CdAl4P4Se in R3m was studied in r2SCAN, where its density equals 3.22 g/cm³, its energy above competing phases equals 32 meV/atom and its cohesive energy equals 3.87 eV/atom.

chalcopyrite BeSiAs2 (at 300 K) was studied in r2SCAN, where its median free path (heat carriers) equals 380 nm, its median speed (heat carriers) equals 3.2 km/s and its median lifetime (heat carriers) equals 110 ps.

Within HSE06, RbPaOCl4 in C2/m is found to have a theoretical least direct gap of 4.60 eV, a theoretical band gap with spin-orbit coupling of 4.20 eV and a theoretical least direct gap with spin-orbit coupling of 4.42 eV.

Within r2SCAN, Ta4VRu5 in P4/mmm is found to have a mean interband ε2 from 800 to 2500 nm of 33.

Within r2SCAN+SOC, thallium indium disulfide-III (remark: The undoped crystal's own electrons and holes change the coefficient by 10 μV/K or more up to 10¹⁸ per cm³ at 600 K and up to 10¹⁹ at 900 K, and the second set's often at heavier doping and lower temperature too. Those values hang on the gap, and on giving electrons and holes the same relaxation time. r2SCAN usually makes a gap too narrow. HSE06 gives these bands a gap of 0.82 eV) is found to have a undoped conductivity over relaxation time (a, 300 K) of 5.7e-05 ×10¹⁸ per Ω m s, a undoped conductivity over relaxation time (a, 600 K) of 0.027 ×10¹⁸ per Ω m s, a undoped conductivity over relaxation time (a, 900 K) of 0.27 ×10¹⁸ per Ω m s, a undoped conductivity over relaxation time (c, 300 K) of 0.00015 ×10¹⁸ per Ω m s, a undoped conductivity over relaxation time (c, 600 K) of 0.058 ×10¹⁸ per Ω m s and a undoped conductivity over relaxation time (c, 900 K) of 0.49 ×10¹⁸ per Ω m s.

Sb on Al's site in Ga2AlSb3 in I-4m2 (in the growth that favours it most) was studied in r2SCAN+rVV10 with HSE06 band edges, where its formation energy with Fermi level in mid gap equals 1.50 eV.

Electrons as charge carriers in perovskite holmium scandate was studied in r2SCAN+SOC, where its Seebeck coefficient at 300 K (doping 1e+18 per cm³) equals -703 μV/K, its Seebeck coefficient at 300 K (doping 1e+19 per cm³) equals -506 μV/K, its Seebeck coefficient at 300 K (doping 1e+20 per cm³) equals -315 μV/K and its Seebeck coefficient at 300 K (doping 1e+21 per cm³) equals -163 μV/K.

Within PBEsol, Mg3Cu2In in P4/mmm (-1.5% biaxial strain in the (001) plane) is found to have a density of states within about 0.2 eV of the Fermi level of 0.294 states/eV per atom.

Within r2SCAN+rVV10, F-43m InP(110) on Cmcm CaPtO3(110) is found to have a work of separation of 2.21 J/m², a shortest distance across of 1.63 Å and an interface dipole of -1.40 eV.

Ni5CuAl6 in Cmmm was studied in r2SCAN, where its reflectance (450 nm) equals 51 %, its reflectance (550 nm) equals 43 %, its reflectance (633 nm) equals 29 % and its reflectance (650 nm) equals 29 %.

Fe7GaN2 in Fm-3m was studied in r2SCAN, where its log moment slope with log volume equals 0.41 and its hydrostatic bulk modulus equals 208 GPa.

Na4MnN3 in C2/c was studied in r2SCAN, where its electron mass (at 6° from c) equals 5.3 m_e, its electron mass (at 6° from the normal to the bc plane) equals 14 m_e and its electron mass (along b) equals 19 m_e.